We ran HSE06+SOC on NbIrS4 (space group Pmn21) and found that its undoped electrical conductivity over relaxation time along the a axis at 600 K is 0.0075 ×10¹⁸ per Ω m s, its undoped electrical conductivity over relaxation time along the a axis at 900 K is 0.20 ×10¹⁸ per Ω m s, its intrinsic electrical conductivity in the b direction divided by the relaxation time at 600 K is 0.0014 ×10¹⁸ per Ω m s, its intrinsic electrical conductivity in the b direction divided by the relaxation time at 900 K is 0.025 ×10¹⁸ per Ω m s, its intrinsic σ/τ along c at 600 K is 0.00050 ×10¹⁸ per Ω m s and its intrinsic σ/τ along c at 900 K is 0.011 ×10¹⁸ per Ω m s. We ran r²SCAN+SOC on In₂Se₃ (space group P3̄m1) (remark: The undoped crystal's own electrons and holes change the coefficient by 10 μV/K or more up to 10¹⁸ per cm³ at 300 K, up to 10²⁰ at 600 K and up to 10²⁰ at 900 K, and the second set's often at heavier doping and lower temperature too. Those values, of which some even have their sign reversed, hang on the gap, and on giving electrons and holes the same relaxation time. r2SCAN usually makes a gap too narrow. HSE06 gives these bands a gap of 0.60 eV) and found that its undoped electrical conductivity over relaxation time along the a axis at 300 K is 0.026 ×10¹⁸ per Ω m s, its undoped electrical conductivity over relaxation time along the a axis at 600 K is 1.1 ×10¹⁸ per Ω m s, its undoped electrical conductivity over relaxation time along the a axis at 900 K is 4.9 ×10¹⁸ per Ω m s, its intrinsic σ/τ along c at 300 K is 0.030 ×10¹⁸ per Ω m s, its intrinsic σ/τ along c at 600 K is 1.2 ×10¹⁸ per Ω m s and its intrinsic σ/τ along c at 900 K is 4.9 ×10¹⁸ per Ω m s. We ran hybrid DFT (HSE06) on TbCuPb (space group P63mc) and found that its undoped electrical conductivity over relaxation time at 300 K is 96 ×10¹⁸ per Ω m s, its undoped electrical conductivity over relaxation time at 600 K is 96 ×10¹⁸ per Ω m s and its undoped electrical conductivity over relaxation time at 900 K is 97 ×10¹⁸ per Ω m s. We ran HSE06+SOC on BaAl2Si2 (space group Pnma) and found that its undoped electrical conductivity over relaxation time at 300 K is 13 ×10¹⁸ per Ω m s, its undoped electrical conductivity over relaxation time at 600 K is 16 ×10¹⁸ per Ω m s and its undoped electrical conductivity over relaxation time at 900 K is 20 ×10¹⁸ per Ω m s. We ran HSE06+SOC on Ba2GeTe2S2 (space group P21/m) and found that its undoped electrical conductivity over relaxation time at 900 K is 0.00048 ×10¹⁸ per Ω m s. When CaZn₂P₂ (space group P3̄m1) is calculated with HSE06+SOC, the undoped electrical conductivity over relaxation time at 900 K is 0.0010 ×10¹⁸ per Ω m s. When HfS₃ (space group Cmcm) is calculated with HSE06+SOC, the undoped electrical conductivity over relaxation time along the a axis at 900 K is 7.1e-05 ×10¹⁸ per Ω m s, the intrinsic electrical conductivity in the b direction divided by the relaxation time at 900 K is 1e-05 ×10¹⁸ per Ω m s and the intrinsic σ/τ along c at 900 K is 0.00026 ×10¹⁸ per Ω m s. We ran r²SCAN+SOC on BaSrMgAsP (space group Cmc2₁) and found that its undoped electrical conductivity over relaxation time along the a axis at 600 K is 3e-05 ×10¹⁸ per Ω m s, its undoped electrical conductivity over relaxation time along the a axis at 900 K is 0.0039 ×10¹⁸ per Ω m s, its intrinsic electrical conductivity in the b direction divided by the relaxation time at 600 K is 8.4e-06 ×10¹⁸ per Ω m s, its intrinsic electrical conductivity in the b direction divided by the relaxation time at 900 K is 0.0010 ×10¹⁸ per Ω m s, its intrinsic σ/τ along c at 600 K is 1.5e-05 ×10¹⁸ per Ω m s and its intrinsic σ/τ along c at 900 K is 0.0018 ×10¹⁸ per Ω m s. When BiRuSe (space group P21/c) is calculated with HSE06+SOC, the undoped electrical conductivity over relaxation time at 600 K is 0.0033 ×10¹⁸ per Ω m s and the undoped electrical conductivity over relaxation time at 900 K is 0.086 ×10¹⁸ per Ω m s. We ran HSE06+SOC on CaGaGe (space group P6₃/mmc) and found that its undoped electrical conductivity over relaxation time along the a axis at 300 K is 68 ×10¹⁸ per Ω m s, its undoped electrical conductivity over relaxation time along the a axis at 600 K is 71 ×10¹⁸ per Ω m s, its undoped electrical conductivity over relaxation time along the a axis at 900 K is 75 ×10¹⁸ per Ω m s and its intrinsic σ/τ along c at 900 K is 170 ×10¹⁸ per Ω m s. When MgNi₃B₂ (space group P6₄22) is calculated with r²SCAN+SOC (remark: The undoped crystal's own electrons and holes change the coefficient by 10 μV/K or more up to 10²¹ per cm³ at 300 K, up to 10²¹ at 600 K and up to 10²¹ at 900 K, and the second set's often at heavier doping and lower temperature too. Those values hang on the overlap, and on giving electrons and holes the same relaxation time. r2SCAN can close a real gap), the undoped electrical conductivity over relaxation time at 300 K is 66 ×10¹⁸ per Ω m s, the undoped electrical conductivity over relaxation time at 600 K is 77 ×10¹⁸ per Ω m s and the undoped electrical conductivity over relaxation time at 900 K is 88 ×10¹⁸ per Ω m s. We ran HSE06+SOC on Zr₂RuPdSb₂ (space group I4̄2d) and found that its undoped electrical conductivity over relaxation time at 600 K is 0.00011 ×10¹⁸ per Ω m s and its undoped electrical conductivity over relaxation time at 900 K is 0.0091 ×10¹⁸ per Ω m s. We ran r²SCAN+SOC on Bi₃AsTe₆ (space group R3m) (remark: The undoped crystal's own electrons and holes change the coefficient by 10 μV/K or more up to 10¹⁹ per cm³ at 300 K, up to 10²⁰ at 600 K and up to 10²⁰ at 900 K, and the second set's often at heavier doping and lower temperature too. Those values, of which some even have their sign reversed, hang on the gap, and on giving electrons and holes the same relaxation time. r2SCAN usually makes a gap too narrow. HSE06 gives these bands a gap of 0.07 eV) and found that its undoped electrical conductivity over relaxation time along the a axis at 600 K is 3.9 ×10¹⁸ per Ω m s, its undoped electrical conductivity over relaxation time along the a axis at 900 K is 7.9 ×10¹⁸ per Ω m s and its intrinsic σ/τ along c at 600 K is 1.0 ×10¹⁸ per Ω m s. When Sc4Se5S (space group C2/m) is calculated with HSE06+SOC, the undoped electrical conductivity over relaxation time at 300 K is 0.00097 ×10¹⁸ per Ω m s, the undoped electrical conductivity over relaxation time at 600 K is 0.12 ×10¹⁸ per Ω m s and the undoped electrical conductivity over relaxation time at 900 K is 0.78 ×10¹⁸ per Ω m s.